DFT results

Compound; Symmetry; Method; Result
monoclinic Sc₄BiSbTe₂; P2/m; r2SCAN+rVV10; tellurium 5p density of states at the Fermi energy per eV per tellurium atom 0.069
cubic La₅Ir₃Ga₂; I2₁3; r2SCAN; "volume-normalised absorption cross-section of a small spherical particle in water over 400–700 nm 12 μm²/μm³; volume-normalised absorption cross-section of a small spherical particle in water over 700–1350 nm 6.3 μm²/μm³"